DFT results

r2SCAN with HSE06 band edges run on BiScO3 (R3c, rhombohedral), interstitial O (remark: further charges may be stable) finished: zero-phonon line for electron capture in charge state 0 = 2.40 eV, reorganization energy for electron capture by the q = 0 defect = 2.72 eV
r2SCAN with HSE06 band edges run on SrBi2O6 (P-31m, trigonal), O vacancy finished: zero-phonon line energy E_ZPL for capture of a hole by the defect with charge +1 = 1.65 eV, mean phonon energy Eph for capture of a hole by the +1 charge state = 43 meV, classical barrier for nonradiative hole capture in charge state +1 = 0.20 eV
r2SCAN with HSE06 band edges run on RbBaScSi3O9 (P2_1/c, monoclinic), Rb vacancy (remark: further charges may be stable) finished: zero-phonon line for electron capture in charge state 0 = 4.95 eV, reorganization energy for electron capture by the q = 0 defect = 1.37 eV, avg. phonon energy (e⁻ capture at q = 0) = 76 meV, HR factor S, lower limit (e⁻ capture, charge state 0) = 18.0, classical barrier for nonradiative electron capture in the 0 charge state = 2.33 eV, peak photon energy emitted if electron capture by the 0 charge state is radiative = 3.57 eV
r2SCAN+rVV10 with HSE06 band edges run on Rb4Th2(P2Se6)3 (P-1), N on Se's site, site 2i at 0.11 0.27 0.83 finished: zero-phonon line for electron capture in charge state 0 = 1.66 eV, reorganization energy for electron capture by the q = 0 defect = 0.59 eV, avg. phonon energy (e⁻ capture at q = 0) = 26 meV, classical barrier for nonradiative electron capture in the 0 charge state = 0.48 eV, peak photon energy emitted if electron capture by the 0 charge state is radiative = 1.07 eV, free-to-bound emission linewidth at 300 K (electron capture in charge state 0) = 0.43 eV
HSE run on Si2(CN2)N2 (Aea2, orthorhombic), N vacancy, site 8b, x/a = 0.03, y/b = 0.09, z/c = 0.06 (remark: further charges may be stable) finished: zero-phonon line energy E_ZPL for capture of a hole by the defect with charge 0 = 2.95 eV, relaxation energy for hole capture in charge state 0 = 1.59 eV, mean phonon energy Eph for capture of a hole by the 0 charge state = 70 meV, lower limit on the Huang–Rhys factor for hole capture by a center of charge 0 = 22.7, classical barrier for nonradiative hole capture in charge state 0 = 0.29 eV, Eem (radiative h⁺ capture, initial charge 0) = 1.37 eV
HSE run on MgZnSe2 (P-4m2, tetragonal), Fe atom occupying a Mg lattice site finished: zero-phonon line for electron capture in charge state +1 = 2.32 eV, reorganization energy for electron capture by the q = +1 defect = 0.32 eV, avg. phonon energy (e⁻ capture at q = +1) = 27 meV, HR factor S, lower limit (e⁻ capture, charge state +1) = 11.8, classical barrier for nonradiative electron capture in the +1 charge state = 3.10 eV, peak photon energy emitted if electron capture by the +1 charge state is radiative = 2.00 eV
r2SCAN with HSE06 band edges run on chalcopyrite-type ZnSiP2, O atom occupying a P lattice site finished: zero-phonon line energy E_ZPL for capture of a hole by the defect with charge -1 = 1.20 eV, relaxation energy for hole capture in charge state -1 = 0.31 eV, mean phonon energy Eph for capture of a hole by the -1 charge state = 39 meV, classical barrier for nonradiative hole capture in charge state -1 = 0.64 eV, Eem (radiative h⁺ capture, initial charge -1) = 0.89 eV, spectral width of the emission at T = 300 K (h⁺ capture, initial q = -1) = 0.32 eV
r2SCAN with HSE06 band edges run on diamond cubic Si (Fd-3m), interstitial Mo finished: zero-phonon line for electron capture in charge state +1 = 0.73 eV, reorganization energy for electron capture by the q = +1 defect = 0.08 eV, avg. phonon energy (e⁻ capture at q = +1) = 38 meV, HR factor S, lower limit (e⁻ capture, charge state +1) = 2.1, classical barrier for nonradiative electron capture in the +1 charge state = 1.30 eV, peak photon energy emitted if electron capture by the +1 charge state is radiative = 0.65 eV
r2SCAN with HSE06 band edges run on Y(CN2)F (P2_1/m, monoclinic), O atom occupying a N lattice site, 2e site (0.56, 0.25, 0.78) finished: zero-phonon line energy E_ZPL for capture of a hole by the defect with charge -1 = 3.12 eV, relaxation energy for hole capture in charge state -1 = 1.59 eV, mean phonon energy Eph for capture of a hole by the -1 charge state = 91 meV, lower limit on the Huang–Rhys factor for hole capture by a center of charge -1 = 17.6, classical barrier for nonradiative hole capture in charge state -1 = 0.37 eV, Eem (radiative h⁺ capture, initial charge -1) = 1.53 eV
r2SCAN with HSE06 band edges run on β-SiC, F atom occupying a C lattice site (remark: further charges may be stable) finished: zero-phonon line energy E_ZPL for capture of a hole by the defect with charge +2 = 1.15 eV, relaxation energy for hole capture in charge state +2 = 0.15 eV, Eem (radiative h⁺ capture, initial charge +2) = 1.00 eV, spectral width of the emission at T = 300 K (h⁺ capture, initial q = +2) = 0.21 eV
r2SCAN with HSE06 band edges run on SrBi2Ta2O9 (Aea2), Bi vacancy (remark: By its imaginary polar vibration the perfect crystal would distort at 0 K, and these numbers are for the undistorted form) finished: zero-phonon line energy E_ZPL for capture of a hole by the defect with charge 0 = 1.93 eV, classical barrier for nonradiative hole capture in charge state 0 = 0.11 eV
r2SCAN with HSE06 band edges run on BaSb2O6 (P-31m), Sb vacancy finished: zero-phonon line energy E_ZPL for capture of a hole by the defect with charge -1 = 2.71 eV, relaxation energy for hole capture in charge state -1 = 1.18 eV, mean phonon energy Eph for capture of a hole by the -1 charge state = 38 meV, classical barrier for nonradiative hole capture in charge state -1 = 0.49 eV, Eem (radiative h⁺ capture, initial charge -1) = 1.52 eV, spectral width of the emission at T = 300 K (h⁺ capture, initial q = -1) = 0.63 eV
r2SCAN with HSE06 band edges run on LiNbO3-type MgTiO3 (R3c), Co on Mg's site (remark: further charges may be stable) finished: zero-phonon line for electron capture in charge state +2 = 3.69 eV, reorganization energy for electron capture by the q = +2 defect = 0.66 eV, avg. phonon energy (e⁻ capture at q = +2) = 77 meV, HR factor S, lower limit (e⁻ capture, charge state +2) = 8.7, peak photon energy emitted if electron capture by the +2 charge state is radiative = 3.03 eV
r2SCAN with HSE06 band edges run on LiC2O2 (C2/m, monoclinic), interstitial H atom finished: zero-phonon line for electron capture in charge state 0 = 1.98 eV, reorganization energy for electron capture by the q = 0 defect = 0.84 eV, avg. phonon energy (e⁻ capture at q = 0) = 139 meV, HR factor S, lower limit (e⁻ capture, charge state 0) = 6.1, classical barrier for nonradiative electron capture in the 0 charge state = 0.38 eV, peak photon energy emitted if electron capture by the 0 charge state is radiative = 1.14 eV
HSE run on Al7BN8 (Cm), Ta on Al's site, site 4b at 0.34 0.24 0.17 finished: zero-phonon line energy E_ZPL for capture of a hole by the defect with charge +1 = 3.07 eV, mean phonon energy Eph for capture of a hole by the +1 charge state = 86 meV
r2SCAN with HSE06 band edges run on Si5O(PO4)6 (R-3, rhombohedral), O vacancy, 18f lattice site located at 0.06, 0.21, 0.96 (remark: further charges may be stable) finished: zero-phonon line for electron capture in charge state +2 = 5.06 eV, reorganization energy for electron capture by the q = +2 defect = 4.27 eV, avg. phonon energy (e⁻ capture at q = +2) = 19 meV, HR factor S, lower limit (e⁻ capture, charge state +2) = 225.2, classical barrier for nonradiative electron capture in the +2 charge state = 0.04 eV
r2SCAN with HSE06 band edges run on CuMg2GaS4 (I-42m, tetragonal), Zn atom occupying a Ga lattice site (remark: further charges may be stable) finished: zero-phonon line for electron capture in charge state 0 = 2.25 eV, reorganization energy for electron capture by the q = 0 defect = 0.15 eV, peak photon energy emitted if electron capture by the 0 charge state is radiative = 2.10 eV, free-to-bound emission linewidth at 300 K (electron capture in charge state 0) = 0.21 eV
r2SCAN+rVV10 with HSE06 band edges run on In2AlSb3 (I-4m2), O on Sb's site, site 4f at 0 0.5 0.58 finished: zero-phonon line energy E_ZPL for capture of a hole by the defect with charge 0 = 0.47 eV, relaxation energy for hole capture in charge state 0 = 0.38 eV, mean phonon energy Eph for capture of a hole by the 0 charge state = 14 meV, lower limit on the Huang–Rhys factor for hole capture by a center of charge 0 = 27.5, classical barrier for nonradiative hole capture in charge state 0 = 0.01 eV
DD-RSH-CAM run on lithiowodginite (LiTa3O8), interstitial H atom finished: zero-phonon line energy E_ZPL for capture of a hole by the defect with charge 0 = 5.51 eV, relaxation energy for hole capture in charge state 0 = 0.67 eV, mean phonon energy Eph for capture of a hole by the 0 charge state = 99 meV, lower limit on the Huang–Rhys factor for hole capture by a center of charge 0 = 6.7, classical barrier for nonradiative hole capture in charge state 0 = 8.83 eV, Eem (radiative h⁺ capture, initial charge 0) = 4.85 eV
r2SCAN with HSE06 band edges run on Mg4HgS5 (R3m, rhombohedral), Mg vacancy, at (0, 0, 0), Wyckoff 3a finished: zero-phonon line for electron capture in charge state -1 = 1.11 eV, reorganization energy for electron capture by the q = -1 defect = 0.64 eV, avg. phonon energy (e⁻ capture at q = -1) = 35 meV, HR factor S, lower limit (e⁻ capture, charge state -1) = 18.2, classical barrier for nonradiative electron capture in the -1 charge state = 0.09 eV, peak photon energy emitted if electron capture by the -1 charge state is radiative = 0.47 eV
r2SCAN+rVV10 with HSE06 band edges run on cinnabar HgTe, interstitial Te finished: zero-phonon line energy E_ZPL for capture of a hole by the defect with charge +1 = 0.62 eV, relaxation energy for hole capture in charge state +1 = 0.54 eV
r2SCAN with HSE06 band edges run on sapphire (Al2O3), Na atom occupying an Al lattice site (remark: further charges may be stable) finished: zero-phonon line for electron capture in charge state -1 = 5.57 eV, reorganization energy for electron capture by the q = -1 defect = 1.48 eV, avg. phonon energy (e⁻ capture at q = -1) = 86 meV, HR factor S, lower limit (e⁻ capture, charge state -1) = 17.3, classical barrier for nonradiative electron capture in the -1 charge state = 2.83 eV, peak photon energy emitted if electron capture by the -1 charge state is radiative = 4.09 eV
r2SCAN with HSE06 band edges run on AgGaSiS4 (I-4, tetragonal), Ho atom occupying an Ag lattice site finished: zero-phonon line energy E_ZPL for capture of a hole by the defect with charge 0 = 1.91 eV, relaxation energy for hole capture in charge state 0 = 0.98 eV, mean phonon energy Eph for capture of a hole by the 0 charge state = 25 meV, classical barrier for nonradiative hole capture in charge state 0 = 0.22 eV, Eem (radiative h⁺ capture, initial charge 0) = 0.93 eV, spectral width of the emission at T = 300 K (h⁺ capture, initial q = 0) = 0.55 eV
r2SCAN+rVV10 with HSE06 band edges run on wurtzite AlSb, Ti atom occupying an Al lattice site finished: zero-phonon line energy E_ZPL for capture of a hole by the defect with charge -1 = 0.94 eV, relaxation energy for hole capture in charge state -1 = 0.06 eV, Eem (radiative h⁺ capture, initial charge -1) = 0.87 eV, spectral width of the emission at T = 300 K (h⁺ capture, initial q = -1) = 0.13 eV